Np(SeO3)2 in P21/c | r2SCAN meta-GGA | K/μ 1.69 | longitudinal sound velocity vL 3.74 km s⁻¹ | transverse sound velocity 2.15 km s⁻¹ | mean acoustic wave velocity 2.39 km s⁻¹ | TD 290 K | lower limit of lattice thermal conductivity 0.74 W m-1 K-1
rhombohedral CdGaAl₃Sb₄Se in R3m, neutral Se-site vacancy | r²SCAN+rVV10 | ΔM_tot per vacancy 0.00 μ_B
monoclinic Li₄PbCoO₆ in C2 | HSE06 hybrid DFT | maximum absolute local magnetic moment on Co (atomic-sphere integration) 1.07 μ_B
tetragonal CsAuH₃ in I4/mmm, substitutional Rb impurity at the Cs site, 1 in 6 | r2SCAN meta-GGA | ΔE_sub 0.1 eV
trigonal Ti₈C₃N₃S₂ in P3̄m1 | r2SCAN meta-GGA | DOS at EF 0.29 per eV per atom
monoclinic K₃SrScTi₃O₁₀ in Pm | r2SCAN meta-GGA | total magnetic moment per atom 0.0 μB per atom
monoclinic Ag₄ZnPd₃O₈ in C2/m | r2SCAN meta-GGA | ρλ product along the least favorable axis 53.5 ×10⁻¹⁶ Ω m² | spin polarization of the current -19 %
hexagonal LuPdZn in P6̄2m | r2SCAN meta-GGA | 400–700 nm absorption cross section per volume of a sphere in water in the small-particle limit 25 μm²/μm³ | 700–1350 nm absorption cross section per volume of a sphere in water in the small-particle limit 4.2 μm²/μm³
monoclinic Fe₃Mo₂O₉ in P2₁ | r²SCAN+U | bulk elastic modulus 158 GPa
tetragonal Fe₄GeSe₆ in P4̄m2 | r2SCAN meta-GGA | ρ 4.93 g/cm3 | formation energy with respect to competing phases 36 meV per atom | cohesion energy 3.79 eV/atom
tetragonal ScZrTi₂P₂ in I4mm | r2SCAN meta-GGA | P 3p orbital occupancy per atom 3.9 | EF-referenced center of mass of the occupied P 3p partial DOS -4.01 eV
monoclinic Sr₃Si₂As₄ in C2/c, neutral As-site vacancy, site 8f at 0.24 0.43 0.25, As-rich | r²SCAN+rVV10 | formation enthalpy 2.9 eV